Calculated properties

1L-arsenene in contact with NiSi2(110)
functional: r2SCAN+rVV10
unrelaxed W_sep: 0.624 J m⁻²
interfacial separation d_int: 2.49 Å
WF of the contact: 4.82 eV
change in E_vac after adding the 2D layer: -0.518 eV

monolayer BiOI on AuIn2(111)
functional: r2SCAN+rVV10
unrelaxed W_sep: 0.313 J m⁻²
interfacial separation d_int: 3.144 Å
WF of the contact: 4.205 eV
change in E_vac after adding the 2D layer: 0.109 eV

monolayer MoSe2 on Y(0001)
functional: r2SCAN+rVV10
unrelaxed W_sep: 1.983 J m⁻²
interfacial separation d_int: 2.392 Å
WF of the contact: 3.336 eV
change in E_vac after adding the 2D layer: 1.202 eV

1L-α-In2Se3 (tetrahedral In down) in contact with In(001)
functional: r2SCAN+rVV10
unrelaxed W_sep: 0.303 J m⁻²
interfacial separation d_int: 3.336 Å
WF of the contact: 3.997 eV
change in E_vac after adding the 2D layer: 1.470 eV

1L-PdSe2 in contact with Nb(100)
functional: r2SCAN+rVV10
remark: the sheet didn't stay whole
unrelaxed W_sep: 6.289 J m⁻²
interfacial separation d_int: 1.491 Å
WF of the contact: 3.631 eV
change in E_vac after adding the 2D layer: 1.599 eV

monolayer MoTe2 on Sn(100)
functional: r2SCAN+rVV10
unrelaxed W_sep: 0.408 J m⁻²
interfacial separation d_int: 3.463 Å
WF of the contact: 4.136 eV

monolayer TiS3 on RhTe2
functional: r2SCAN+rVV10
unrelaxed W_sep: 0.354 J m⁻²
interfacial separation d_int: 3.242 Å
WF of the contact: 5.169 eV
change in E_vac after adding the 2D layer: 0.033 eV

monolayer WSi2N4 on W(110)
functional: r2SCAN+rVV10
unrelaxed W_sep: 0.429 J m⁻²
interfacial separation d_int: 3.42 Å
WF of the contact: 4.90 eV
change in E_vac after adding the 2D layer: -0.971 eV

1L-PbI2 in contact with Ti2CCl2
functional: r2SCAN+rVV10
unrelaxed W_sep: 0.175 J m⁻²
interfacial separation d_int: 3.535 Å
WF of the contact: 4.879 eV
change in E_vac after adding the 2D layer: 0.026 eV

1L-PtS2 in contact with TiN(100)
functional: r2SCAN+rVV10
unrelaxed W_sep: 1.36 J m⁻²
interfacial separation d_int: 2.57 Å
WF of the contact: 2.85 eV
change in E_vac after adding the 2D layer: 2.07 eV

monolayer ZrNCl on Al(100)
functional: r2SCAN+rVV10
unrelaxed W_sep: 0.248 J m⁻²
interfacial separation d_int: 3.561 Å
WF of the contact: 4.385 eV
change in E_vac after adding the 2D layer: 0.380 eV

1L-PtSe2 in contact with PtTe
functional: r2SCAN+rVV10
unrelaxed W_sep: 0.346 J m⁻²
interfacial separation d_int: 3.279 Å
WF of the contact: 4.779 eV
change in E_vac after adding the 2D layer: 0.226 eV